Simulation summary

Sr<sub>2</sub>SnS<sub>4</sub> (P2<sub>1</sub>/m) was studied in r²SCAN+rVV10, where its enthalpy of formation equals -1.6 eV per atom. A vacancy on the Nb sublattice (V<sub>Nb</sub>) in Sr<sub>4</sub>AlNbO<sub>8</sub> (P2<sub>1</sub>/c) was studied in r²SCAN with HSE06 band edges (remark: further charges may be stable), where its zero-phonon transition energy for electron capture by the q = -4 defect equals 2.35 eV, its d<sub>FC</sub> (electron capture, initial charge state -4) equals 1.00 eV, its mean energy of the phonons coupled to electron capture by a center of charge -4 equals 47 meV, its Huang–Rhys factor (lower bound) for electron capture in the -4 charge state equals 21.4, its classical barrier for nonradiative electron capture in the -4 charge state equals 0.46 eV and its free-to-bound emission peak (radiative electron capture, initial q = -4) equals 1.35 eV. Within DFT (r2SCAN), Zr<sub>6</sub>Rh<sub>7</sub>Al<sub>16</sub> (Fm-3m) is found to have an average Bader charge of Zr of 1.22 e, an average Bader charge of Rh of -4.12 e and an average Bader charge of Al of 1.35 e. Within DFT-PBEsol, pyrochlore bismuth stannate (Fd-3m) ((110)-plane biaxial strain: +2%) is found to have an E(ε) − E(0) of 8.708 meV/atom and an average in-plane normal stress (+ tensile, − compressive) of 5.276 GPa. LaRhIrGe2 (I-4m2) was studied in DFT (r2SCAN), where its ω<sub>p</sub> equals 4.03 eV, its Fermi velocity v<sub>F</sub> (rms) equals 5.89 ×10⁵ m/s, its resistivity–mean free path product (ρλ) equals 18.7 ×10⁻¹⁶ Ω m², its minimum plasma frequency equals 3.05 eV, its maximum plasma energy ħω_p equals 5.49 eV and its ρ × λ (best axis) equals 10.7 ×10⁻¹⁶ Ω m². In experiments on ThP2O7 (Pa-3), the density is 4.06 g/cm³ (α, cubic, powder). Within DFT (r2SCAN), cubic thorium pyrophosphate is found to have an energy above the ground-state hull of 19 meV/atom, an E<sub>coh</sub> of 6.23 eV per atom, a D<sub>calc</sub> of 3.72 g/cm3 and an E<sub>form</sub> (SOC) of -2.967 eV per atom. S vacancy in sulvanite Cu3VS4 (P-43m) (in the growth that favours it most) was studied in r²SCAN with HSE06 band edges (remark: further charges may be stable), where its ΔE<sub>f</sub>(q = +1) with the Fermi energy at the VBM equals 1.70 eV and its ΔE<sub>f</sub>(q = 0) with the Fermi energy at the VBM equals 2.62 eV. W<sub>4</sub>GeSi<sub>5</sub> (Pmma) was studied in DFT (r2SCAN), where its bulk modulus B equals 236 GPa. Within DFT (r2SCAN), Rb2TlAlF6 (Fm-3m) is found to have a minimum aluminum–fluorine bond distance d<sub>min</sub> of 1.81 Å, a minimum thallium–fluorine bond distance d<sub>min</sub> of 2.63 Å and a minimum rubidium–fluorine bond distance d<sub>min</sub> of 3.17 Å. Within r²SCAN+rVV10, Cu<sub>11</sub>CoIn<sub>4</sub>S<sub>16</sub> (P-4) is found to have a bulk modulus B of 85 GPa. Within a thermal average over PBEsol's bands (fitted to HSE06's), TmAgPo2 (P-3m1) (carriers: holes) is found to have a hole conductivity effective mass (HSE06 bands) of 0.269 m_0. Fr<sub>2</sub>LiCrCl<sub>6</sub> (P-3m1) was studied in hybrid DFT (HSE06), where its theoretical smallest direct band-gap energy E<sub>g</sub>,dir equals 4.32 eV and its theoretical fundamental gap including spin–orbit effects equals 4.22 eV.